hexagonal CaNiAs (space group P-6m2, No. 187) was studied in r2SCAN, where its field gradient Vzz (Ca) equals -1.04 ×10²¹ V/m², its field gradient's asymmetry (Ca) equals 0.00, its quadrupole coupling size (Ca) equals 1.03 MHz, its highest NQR line (Ca) equals 0.220 MHz, its field gradient Vzz (Ni) equals 1.86 ×10²¹ V/m² and its field gradient's asymmetry (Ni) equals 0.00.
orthorhombic Mg(HF2)2 (space group Fddd, No. 70) was studied in r2SCAN, where its field gradient Vzz (Mg) equals -0.98 ×10²¹ V/m², its field gradient's asymmetry (Mg) equals 0.95, its quadrupole coupling size (Mg) equals 4.71 MHz, its highest NQR line (Mg) equals 1.26 MHz, its field gradient Vzz (H) equals 0.83 ×10²¹ V/m² and its field gradient's asymmetry (H) equals 0.01.
Within r2SCAN, hexagonal La3CrWO6S3 (space group P6_3/m, No. 176) is found to have a field gradient Vzz (La) of -4.77 ×10²¹ V/m², a field gradient's asymmetry (La) of 0.81, a quadrupole coupling size (La) of 23.8 MHz, a highest NQR line (La) of 4.73 MHz, a field gradient Vzz (Cr) of -0.91 ×10²¹ V/m² and a field gradient's asymmetry (Cr) of 0.00.
Within r2SCAN, Cs2GaP3O10 (space group P21/c) is found to have a field gradient Vzz (Ga) of -1.29 ×10²¹ V/m², a field gradient's asymmetry (Ga) of 0.54, a quadrupole coupling size (Ga) of 5.35 MHz and a highest NQR line (Ga) of 2.80 MHz.
Within r2SCAN+U, tetragonal KCrCl2F (space group P4/mmm, No. 123) is found to have a field gradient Vzz (K) of 0.39 ×10²¹ V/m², a field gradient's asymmetry (K) of 0.00, a quadrupole coupling size (K) of 0.562 MHz, a highest NQR line (K) of 0.281 MHz, a field gradient Vzz (Cr) of 6.74 ×10²¹ V/m² and a field gradient's asymmetry (Cr) of 0.00.
Hf2PdCu (space group P4/mmm) was studied in r2SCAN, where its field gradient Vzz (Hf) equals 0.45 ×10²¹ V/m², its field gradient's asymmetry (Hf) equals 0.00, its quadrupole coupling size (Hf) equals 36.9 MHz, its highest NQR line (Hf) equals 7.91 MHz, its field gradient Vzz (Pd) equals -4.54 ×10²¹ V/m² and its field gradient's asymmetry (Pd) equals 0.00.
Ca3BiO6 (space group R-3) was studied in r2SCAN, where its field gradient Vzz (Ca) equals -1.77 ×10²¹ V/m², its field gradient's asymmetry (Ca) equals 0.25, its quadrupole coupling size (Ca) equals 1.75 MHz and its highest NQR line (Ca) equals 0.372 MHz.
orthorhombic Zn6GaAl5 (space group Cmmm, No. 65) was studied in r2SCAN, where its field gradient Vzz (Ga) equals 2.24 ×10²¹ V/m², its field gradient's asymmetry (Ga) equals 0.26, its quadrupole coupling size (Ga) equals 9.25 MHz and its highest NQR line (Ga) equals 4.67 MHz.
Within r2SCAN, Na2Cu2HfSe4 (space group C2/m) is found to have a field gradient Vzz (Na) of -0.35 ×10²¹ V/m², a field gradient's asymmetry (Na) of 1, a quadrupole coupling size (Na) of 0.884 MHz, a highest NQR line (Na) of 0.510 MHz, a field gradient Vzz (Cu) of 1.49 ×10²¹ V/m² and a field gradient's asymmetry (Cu) of 0.43.
ZrVIr (space group Imma) was studied in r2SCAN, where its field gradient Vzz (Zr) equals -2.06 ×10²¹ V/m², its field gradient's asymmetry (Zr) equals 0.69, its quadrupole coupling size (Zr) equals 8.75 MHz, its highest NQR line (Zr) equals 2.44 MHz and its field gradient Vzz (V) equals -2.86 ×10²¹ V/m².
tetragonal SrRuAs2 (space group P4/nmm, No. 129) was studied in r2SCAN, where its field gradient Vzz (Sr) equals -5.21 ×10²¹ V/m², its field gradient's asymmetry (Sr) equals 0.00, its quadrupole coupling size (Sr) equals 38.4 MHz, its highest NQR line (Sr) equals 6.40 MHz, its field gradient Vzz (Ru) equals 4.83 ×10²¹ V/m² and its field gradient's asymmetry (Ru) equals 0.00.
monoclinic KAcTiS4 (space group P2_1/m, No. 11) was studied in r2SCAN+rVV10, where its field gradient Vzz (K) equals 0.43 ×10²¹ V/m², its field gradient's asymmetry (K) equals 0.01, its quadrupole coupling size (K) equals 0.624 MHz, its highest NQR line (K) equals 0.312 MHz, its field gradient Vzz (Ac) equals 18.4 ×10²¹ V/m² and its field gradient's asymmetry (Ac) equals 0.58.